DFT results

Ca₅Mg₄N₆ in #12 by r²SCAN → unit cell volume (Z = 2) 426.9 Å³, volume per atom 14.23 Å³
ThNb₂C₂ in #15 by r²SCAN → unit cell volume 316.4 Å³, number of formula units Z 4, volume per atom 15.82 Å³